| Formula | Symmetry | System | Functional | Remark | Result |
|---|---|---|---|---|---|
| 3C-SiC–B₀.₆Si₀.₄N₁.₁₃ interface | - | - | r²SCAN | a learned potential made the glass; this method failed its lab check | insulator mass density ρ 2.319 g cm⁻³; ion-clamped dielectric constant of the insulator 3.559 |
| Ca4Au5In | P4/mmm | (110) surface, 10.1 Å film | MS0 | doubtful | DOS near E_F (about ±0.2 eV) 0.648 states/eV per atom |
| Ba₄Mg | I4/mmm | - | r²SCAN | - | NN Ba–Mg separation 3.75 Å; shortest Ba–Ba distance 4.19 Å |
| Sr₃Mn₂Sb₂Te₂ | R-3m | - | r2SCAN+rVV10 | - | magnetization M 0.0 μ_B/atom |